First-principles data

rhombohedral CaAl₂ThO₆ (No. 155) by DFT-HSE06 => volume of the unit cell (hexagonal axes) 311.7 Å³, number of formula units Z 3